1. TaNbMo2Co8 (space group P3m1): DFT (r2SCAN) (remark: doubtful; another spin order may be lower) total spin moment 14.55 μB per formula unit
2. TlRuV6 (space group Pm-3): DFT (r2SCAN) total spin moment 0.00 μB per formula unit
3. Ni7PtCuFe3 (space group Pmmm): vdW-DF2 (remark: another spin order may be lower) total spin moment 13.39 μB per formula unit
4. PbPdPo (space group P2_13): r2SCAN+rVV10 total spin moment 0.00 μB per formula unit